At the r2SCAN level, La2MgPd4Zn3 (P-4m2) shows a resistivity times mean free path along worst axis of 17.3 ×10⁻¹⁶ Ω m². According to r2SCAN, monoclinic Al$_3$Mn$_2$Si$_2$ (Cm) has a resistivity times mean free path along worst axis of 73.9 ×10⁻¹⁶ Ω m². At the r2SCAN level, orthorhombic AgBaGeIn$_2$ (Imm2) shows a resistivity times mean free path along worst axis of 41.8 ×10⁻¹⁶ Ω m². At the r2SCAN level, hexagonal B$_2$Nb$_3$Sn (P6$_3$/mmc) shows a resistivity times mean free path along worst axis of 37.4 ×10⁻¹⁶ Ω m². According to r2SCAN, tetragonal CaLa$_2$Ni$_2$ (P4/mbm) has a resistivity times mean free path along worst axis of 18.5 ×10⁻¹⁶ Ω m². At the r2SCAN+rVV10 level, monoclinic Au$_2$NSr$_8$ (C2/m) shows a resistivity times mean free path along worst axis of 71.4 ×10⁻¹⁶ Ω m² and a spin polarisation of current of -4 %. At the r2SCAN level, orthorhombic FeMn$_3$ (Cmcm) shows a resistivity times mean free path along worst axis of 24.1 ×10⁻¹⁶ Ω m² and a spin polarisation of current of 42 %. At the r2SCAN level, CaMg4Ge2 (P42/mnm) shows a resistivity times mean free path along worst axis of 34.1 ×10⁻¹⁶ Ω m². At the r2SCAN level, Ca4Tl3Sn (P4/mmm) shows a resistivity times mean free path along worst axis of 14.9 ×10⁻¹⁶ Ω m². According to r2SCAN, NiPt6Ag (P4/mmm) has a resistivity times mean free path along worst axis of 9.89 ×10⁻¹⁶ Ω m². According to r2SCAN, orthorhombic IrNb$_{14}$Pt (Cmmm) has a resistivity times mean free path along worst axis of 12.2 ×10⁻¹⁶ Ω m². According to r2SCAN, monoclinic CoGe$_2$Sc$_2$ (C2/m) has a resistivity times mean free path along worst axis of 53.7 ×10⁻¹⁶ Ω m². According to r2SCAN, tetragonal Ir$_9$Ta$_2$Ti (P4/mmm) has a resistivity times mean free path along worst axis of 14.1 ×10⁻¹⁶ Ω m². According to r2SCAN, orthorhombic CoCuMg (Imma) has a resistivity times mean free path along worst axis of 39.7 ×10⁻¹⁶ Ω m². According to r2SCAN, orthorhombic Fe$_3$Pt$_2$Rh$_3$ (Pmmm) has a resistivity times mean free path along worst axis of 12.6 ×10⁻¹⁶ Ω m² and a spin polarisation of current of -8 %. At the r2SCAN level, orthorhombic Cu$_4$Ti$_2$Zn (Immm) shows a resistivity times mean free path along worst axis of 29.5 ×10⁻¹⁶ Ω m². According to r2SCAN+rVV10, Ba8Se3S4 (C2/m) has a resistivity times mean free path along worst axis of 56.1 ×10⁻¹⁶ Ω m² and a spin polarisation of current of -5 %. At the r2SCAN level, orthorhombic AgNiSr$_2$ (Amm2) shows a resistivity times mean free path along worst axis of 37.0 ×10⁻¹⁶ Ω m². According to r2SCAN+rVV10, monoclinic O$_2$Te$_4$V$_3$ (C2/m) has a resistivity times mean free path along worst axis of 181 ×10⁻¹⁶ Ω m² and a spin polarisation of current of -73 %. At the r2SCAN level, ZnCdKF6 (P312, trigonal) shows a resistivity times mean free path along worst axis of 619 ×10⁻¹⁶ Ω m² and a spin polarisation of current of -100 %. At the r2SCAN level, Hf2InAl (P4/mmm) shows a resistivity times mean free path along worst axis of 33.9 ×10⁻¹⁶ Ω m². According to r2SCAN, orthorhombic As$_4$BaFe$_4$Na (Cmmm) has a resistivity times mean free path along worst axis of 81.4 ×10⁻¹⁶ Ω m². According to r2SCAN, triclinic Al$_2$Au$_5$Cu$_2$ (P1) has a resistivity times mean free path along worst axis of 17.8 ×10⁻¹⁶ Ω m². According to r2SCAN, monoclinic Al$_2$BPd$_8$ (C2/m) has a resistivity times mean free path along worst axis of 15.7 ×10⁻¹⁶ Ω m².